Calculated properties

* BiSb3Te6 in R-3m, Te-site vacancy (V(Te)), Wyckoff site 18h, x = 0.16, y = 0.84, z = 0.12: HSE06 (remark: further charges may be stable) (2+/2−) transition level above the valence band 0.22 eV, (2+/2−) transition level below the conduction band 0.30 eV
* TlPbCeBr6 in P-31c: r2SCAN+U V/N 40.0 Å3/atom
* Cs2MnSnBr6 in Fm-3m: r2SCAN + SOC magnetocrystalline anisotropy constant -0.010 MJ/m³, magnetic anisotropy energy (MAE) -0.022 meV per magnetic atom
* Y3(BO3)S3 in P-1: r2SCAN bulk-to-shear modulus ratio 2.02, vl 6.28 km/s, shear-wave speed cs 3.43 km/s, Debye sound velocity vD 3.83 km/s, T_Debye 449 K, minimum lattice contribution to the thermal conductivity 1.1 W/(m·K)
* K4Pu3SbS8 in R-3m: r2SCAN+rVV10 Sb–S nearest-neighbor distance 2.79 angstrom, Pu–S nearest-neighbor distance 2.81 angstrom, K–S nearest-neighbor distance 3.18 angstrom
* RbNdS2 in R-3m, at 300 K: r2SCAN+rVV10 third- to second-order force ratio F3/F2 in percent at classical thermal displacements 21, % of heat-carrying phonon scattering from 4ph processes 10, percentage of lattice thermal conductivity from wave-like tunnelling 2
* BiP2O7 in P21/c: HSE06 calculated band gap with SOC 0.00 eV
* BaBiAlS4 in P21/m, p-type transport: r2SCAN + SOC thermopower at 600 K for a doping level of 1e+18 cm⁻³ 696 uV/K, thermopower at 600 K for a doping level of 1e+19 cm⁻³ 498 uV/K, thermopower at 600 K for a doping level of 1e+20 cm⁻³ 301 uV/K, thermopower at 600 K for a doping level of 1e+21 cm⁻³ 119 uV/K
* C15 LuCo2: PBEsol average transport spin polarization P (phonon scattering only) 69 %, largest phonon-limited transport spin polarisation along any direction 69 %, unsigned mean current spin polarisation with phonon scattering alone 69 %, smallest principal value of the phonon-limited resistivity tensor at 300 K 26.97 μΩ cm
* CuTaO3 in R-3c: PBEsol V/N 10.9 Å3/atom
* Hg2Mo2O7 in P2/c, Cd substituting for Hg, 1 in 8: r2SCANh calculated widest gap in the density of states around EF 2.784 eV, calculated energy separation between the highest filled and lowest empty states 2.784 eV
* Sc6C3Se2 in C2/m: LDA compression modulus 105 GPa
* AuGa on ZnO(000-1): r2SCAN interfacial energy 0.69 J/m^2
* Mg5CuAg6 in Immm: r2SCAN 3d orbital population per Cu atom (occupied states) 9.8, band center ε_3d − EF of occupied Cu states -2.49 eV, 4d orbital population per Ag atom (occupied states) 9.9, band center ε_4d − EF of occupied Ag states -5.33 eV
* CaMn2As2 in I4/mmm: r2SCAN θCW -2840 K
* CH2N6O2 in P-1: r2SCAN+rVV10 shifted to the HSE06 gap E_onset (direct absorption, α = 1/μm) 4.71 eV, calculated blueshift of the absorption onset from the bandgap 0.06 eV, E_onset (direct absorption, α = 10/μm) 4.93 eV, 589 nm absorption coefficient due to k-conserving transitions 0.00 per μm, limiting efficiency of a 0.5-micrometre-thick solar cell based on the direct absorption spectrum 0.0 %
* Mn2CoGe in F-43m, -2% biaxial strain in the (001) plane: HSE06 (remark: doubtful: the run may have ended in a false, metastable or unconverged electronic or spin state) wavenumber of the lowest-lying optical phonon at the Brillouin zone centre (negative if imaginary) 147.7 cm-1
* Mn3SiN in Cmcm: r2SCAN V/N 11.4 Å3/atom
* Cd4MgS5 in I-4m2: r2SCAN static relative permittivity 8.4
* rock-salt NaF in Fm-3m, on the r2SCAN structure: G0W0 and the Bethe-Salpeter equation, for the lowest exciton, which may be dark or indirect calculated optical band gap 10.06 eV; vs measured: band gap = 11.6 eV (NaCl structure)
* hexagonal Re(0001) deposited on rhombohedral Al2O3(0001): r2SCAN+rVV10 (remark: this method failed a lab check: work of separation) work of interfacial separation 2.28 J/m^2
* KAlF4 in P4/mbm: r2SCAN calculated Eg (direct) 8.21 eV
* KSeO2F in P21/m, holes: HSE06 + SOC highest power factor normalised by the relaxation time at 300 K 12 ×10¹⁰ W/(m K² s), highest power factor normalised by the relaxation time at 600 K 23 ×10¹⁰ W/(m K² s), highest power factor normalised by the relaxation time at 900 K 29 ×10¹⁰ W/(m K² s)
* YZrB4 in P6/mmm: r2SCAN yttrium 4d density of states at the Fermi energy per eV per yttrium atom 0.53, zirconium 4d density of states at the Fermi energy per eV per zirconium atom 0.43, boron 2p density of states at the Fermi energy per eV per boron atom 0.083
* LaTaN2O in Pmc21: HSE06 (remark: without LO-TO splitting) maximum zone-center phonon frequency (no LO-TO splitting) 942 cm-1
* CdPd2F6 in P-1: r2SCAN formation enthalpy -1.68 eV atom⁻¹
* Zr6ZnSn in Pm-3: r2SCAN absorptive part of the interband relative permittivity at 0.5 eV 114, absorptive part of the interband relative permittivity at 0.75 eV 77, absorptive part of the interband relative permittivity at 1 eV 55, absorptive part of the interband relative permittivity at 1.25 eV 47, absorptive part of the interband relative permittivity at 1.5 eV 29, absorptive part of the interband relative permittivity at 2 eV 23
* CsBCl4 in P42/nmc: HSE06 calculated Eg (direct) 6.76 eV, calculated band gap with SOC 6.75 eV
* TiSbO2 in Cmc21: r2SCAN+U+rVV10 V/N 15.1 Å3/atom
* Fe2PdO5 in C2/c: r2SCAN average spin moment per Fe atom including induced moments 4.71 Bohr magnetons
* TaReSi in Ima2: r2SCAN compression modulus 274 GPa
* Ta2AlC in R3m, cell parameters taken from Ta2InC: r2SCAN mean nearest-neighbour distance 2.398 angstrom, average distance from the Al site to its 12 nearest neighbors 3.055 angstrom